## La3BiO4Se3 (Amm2)
r2SCAN shifted to the HSE06 gap results
computed absorption onset energy minus bandgap: 0.12 eV
photon energy at which the direct absorption coefficient reaches 10 μm⁻¹: 2.49 eV
coefficient of direct absorption for 589 nm light: 0.00 per μm
ideal solar cell efficiency for a 0.5 μm thick absorber with direct absorption only: 14.1 %

## KU2P3O14 (Pbcn)
r²SCAN results
crystallographic density D_x: 4.41 g cm⁻³
signed distance to the hull of all other phases (positive above): -36 meV per atom
atomization energy per atom: 5.87 eV atom⁻¹

## TbPt2Si (Pnma), (101) slab, outermost layer Tb, subsurface Tb and Pt2Si
r²SCAN results
specific surface energy: 1.43 J/m^2

## HoAu4 (I4/m)
r²SCAN results
absorption cross section per particle volume (C_abs/V) for a small sphere immersed in water, 400 to 700 nm: 18 μm²/μm³
absorption cross section per particle volume (C_abs/V) for a small sphere immersed in water, 700 to 1350 nm: 4.4 μm²/μm³

## BaCaPt2As2 (P-3m1)
r²SCAN results
V_zz(Ba): -9.06 ×10²¹ V/m²
electric field gradient asymmetry η at the barium nucleus: 0.00
abs(C_Q) for Ba: 51.7 MHz
highest-frequency Ba NQR line: 25.8 MHz
V_zz(Ca): -0.59 ×10²¹ V/m²
electric field gradient asymmetry η at the calcium nucleus: 0.00

## Sc4Co2PtZn (R-3m)
r²SCAN results
ħω_p: 2.61 eV
rms band velocity at the Fermi level: 2.97 ×10⁵ m/s
λ × ρ_0: 22.9 ×10⁻¹⁶ Ω m²
minimum plasma frequency: 2.10 eV
highest plasma frequency ω_p in any direction: 2.83 eV
ρ_0λ along the best axis: 19.3 ×10⁻¹⁶ Ω m²

## Cd2SiO4 (I4/mmm), on the lattice of Sr2SiO4
WC results
remark: without LO-TO splitting
highest phonon wavenumber at q = 0 (without LO–TO splitting): 603 cm⁻¹

## RbBiMnI6 (P312)
r2SCAN+SOC results
magnetocrystalline anisotropy constant: 0.033 MJ/m³
magnetocrystalline anisotropy energy: 0.082 meV per magnetic atom